Calculated properties

Compound & Symmetry & Functional & Result \\
\hline
O12 P3 Te2 & R-3, No. 148 & r²SCAN shifted to the HSE06 gap & long-wavelength index of refraction 1.91; electronic part of the relative permittivity (εel) 3.66; n(589 nm) 1.76; static electronic birefringence 0.023 \\
C28H16Cu2F8N2O10 & P-1, No. 2 & r²SCAN+rVV10 shifted to the HSE06 gap & long-wavelength index of refraction 1.69; electronic part of the relative permittivity (εel) 2.86; n(589 nm) 1.72; static electronic birefringence 0.289; double refraction for 589 nm light 0.313; Vd 36 \\
B2 Mo1 O12 Pb6 & Cmcm, No. 63 & r²SCAN+rVV10 shifted to the HSE06 gap & long-wavelength index of refraction 2.18; electronic part of the relative permittivity (εel) 4.75; n(589 nm) 2.27; static electronic birefringence 0.020; double refraction for 589 nm light 0.025; Vd 18 \\
Bi5 Nb4 Rh5 & I-4, No. 82 & r²SCAN shifted to the HSE06 gap & long-wavelength index of refraction 4.44; electronic part of the relative permittivity (εel) 19.7; n(589 nm) 6.20; static electronic birefringence 0.021; double refraction for 589 nm light 0.281; direct absorption edge (α = 1 μm⁻¹) 1.67 eV \\